Calculated properties

tetragonal Sr₂ZrO₂Se₂ (I4/mmm) was studied in DFT-LDA, where its volume of the unit cell (14 atoms) equals 272.0 Å³ and its volume per atom equals 19.43 Å³.
Within MACE-MPA-0 (machine-learned potential), rhombohedral CaLa₂SnO₆ (R3) is found to have a volume of the unit cell (hexagonal axes) of 456.5 Å³ and a number of formula units Z of 3.
Within r2SCAN meta-GGA, tetragonal LiAg₂NbSe₄ (P4̄2m) is found to have a volume of the unit cell (8 atoms) of 238.9 Å³.
tetragonal YV₂Ga₄ (I4/mmm) was studied in r2SCAN meta-GGA, where its volume of the unit cell equals 232.1 Å³, its number of formula units Z equals 2 and its volume per atom equals 16.58 Å³.
Within r2SCAN meta-GGA, hexagonal Gd₃Mg₃PtGe₂ (P6̄2m) is found to have a volume of the unit cell (Z = 1) of 198.5 Å³.
Within r2SCAN meta-GGA, hexagonal LaCl3 (P63/m) is found to have a volume of the unit cell of 215.0 Å³ and a number of formula units Z of 2.
hexagonal Ti₆InGa (P6̄m2) was studied in r2SCAN meta-GGA, where its volume of the unit cell equals 137.7 Å³, its number of formula units Z equals 1 and its volume per atom equals 17.21 Å³.
Within DFT (PBEsol), rhombohedral BaSr₂Mn₂O₈ (R3m) is found to have a volume of the unit cell (hexagonal axes) of 550.2 Å³, a number of atoms in the cell of 39 and a volume per atom of 14.11 Å³.
Within r2SCAN+U, orthorhombic CsKVF₇ (Cmme) is found to have a volume of the unit cell of 720.4 Å³ and a number of atoms in the cell of 40.
tetragonal ScNi₂B₂C (I4/mmm) was studied in optB86b-vdW, where its volume of the unit cell equals 120.6 Å³, its number of formula units Z equals 2 and its volume per atom equals 10.05 Å³.
Within PET-OMAD-S+D3(BJ) (machine-learned potential), C6H12O2 (P-1) is found to have a volume of the unit cell (40 atoms) of 325.1 Å³.
Within r2SCAN meta-GGA, orthorhombic Fe₅Ga (Cmmm) is found to have a volume of the unit cell of 144.9 Å³, a number of formula units Z of 2 and a volume per atom of 12.08 Å³.
orthorhombic Ta₄Pt (Fmmm) was studied in EAM (force field) (remark: doubtful: it relaxed to a cell whose proportions differ from the given one's by over 8%), where its volume of the unit cell equals 353.9 Å³ and its number of formula units Z equals 4.
tetragonal SrMg₂Au₄ (I4/mmm) was studied in r2SCAN meta-GGA, where its volume of the unit cell (Z = 2) equals 287.0 Å³.
monoclinic AlI₃Cl₆ (C2/c) was studied in r2SCAN meta-GGA, where its volume of the unit cell equals 2811 Å³, its number of formula units Z equals 8 and its volume per atom equals 35.14 Å³.
hexagonal ErCuAl (P6̄2m) was studied in SevenNet-0 (machine-learned potential), where its volume of the unit cell (9 atoms) equals 167.8 Å³.